Simulation summary

1. V2SiO5 (Fddd, no. 70), evaluated at temperature T = 600 K: r2SCAN+U v_median of heat carriers along the axis of largest κ 3.3 km s⁻¹, median lifetime of heat-carrying phonons along the direction of highest thermal conductivity 1.7 ps
2. Cu(HSeO3)2 (P21/c), at 300 K: r2SCAN+rVV10 median group velocity vg of the heat carriers 2.0 km s⁻¹